r2SCAN, on the structure from r2SCANh, of the electrons alone, at long wavelengths run on rock-salt MgSe [Fm-3m] finished: refractive index in r2SCAN = 2.399, birefringence in r2SCAN = 0.000 [experimental value: refractive index = 2.44 (rock salt, at 589 nm)]
r2SCAN, on the structure from HSE06, of the electrons alone, at long wavelengths run on PbBiO₂I [Cmcm] finished: refractive index in r2SCAN = 2.482, birefringence in r2SCAN = 0.162
r2SCAN, on the structure from HSE06, of the electrons alone, at long wavelengths run on CuSbTe₂ [P3m1] finished: refractive index in r2SCAN = 5.705, birefringence in r2SCAN = 1.542